DFT results

* LuAu2 (I4/mmm): HSE06+D3 lattice parameter along the a axis 3.585 Å, c-axis lattice parameter 8.853 Å [measured: a = 3.623, c = 8.875 Å (MoSi2 type)]
* C15 NbCo2: DFT (PBE) lattice parameter along the a axis 6.730 Å [measured: a = 6.773 Å (C15, 298 K)]